DFT results

r²SCAN run on Sn2Ge2SeS2Te [Pm, monoclinic], ordered Pm structure with 22% unlike-atom pairs (remark: doubtful: it includes the strain energy of another functional's geometry) finished: configurational energy relative to the ordered Pm structure containing 67% unlike pairs = 3.500 meV/atom